Computed values

Formula & Symmetry & Theory & Energy above the convex hull [meV atom⁻¹] & Cohesive energy E_c [eV per atom] & Density of states at the Fermi level [per eV per atom] & Sommerfeld parameter γ from the bare DOS at E_F [mJ/(mol K²)] & Density ρ [g/cm^3] & E_form (SOC) [eV per atom] \\
\hline
Ca2Rh2Sn & P4/mbm, #127 & r²SCAN & 85 & 4.24 & 0.67 & 7.95 & 6.25 & -0.579 \\